compound & space group & functional & remark & result \\
\hline
TiFeCoAl & F-43m & r²SCAN & - & net moment per formula unit 0.00 μB \\
RbMgAs & P4/nmm & r²SCAN & - & total spin moment 0.00 μB per formula unit \\
CuAl$_{15}$Sn$_{8}$O$_{32}$ & P1 & r²SCAN & the magnetic order is undecided & total magnetic moment 2.00 μB per formula unit \\
Co$_{2}$FeAl & Cmmm & PBE+D2 & another spin order may be lower & magnetic moment 4.96 μB per formula unit \\
TiNbC & P3m1 & r²SCAN & - & magnetic moment per formula unit 0.68 μB \\
Mn$_{2}$Ge & P4/nmm & r²SCAN & - & net moment per formula unit 0.00 μB \\
AlCrTe2 & I-42d & r²SCAN+rVV10 & - & net magnetic moment 0.00 μB/formula unit \\
Co$_{4}$V$_{4}$Si$_{7}$ & I4/mmm & GGA-PBE & - & magnetic moment per formula unit 0.00 μB \\